First-principles data

Formula, Symmetry, Case, Functional, Result
Rh7Cr, Fm-3m, "V_{Cr} (q = 0) center, simulation box of 32 atoms", HSEsol, average DOS within approximately ±0.4 eV of the Fermi level 0.781 states/eV per atom; spin polarization P close to the Fermi level 13.09 %; maximum atom-resolved spin moment 3.238 μB
Zn2SeS, R3m, "F_{Se} center, growth conditions most conducive to defect formation", r2SCAN with HSE06 band edges, "formation energy (charge +1, Fermi level at VBM) -0.34 eV; formation energy (charge 0, Fermi level at VBM) 2.12 eV; formation energy (charge -1, Fermi level at VBM) 3.79 eV"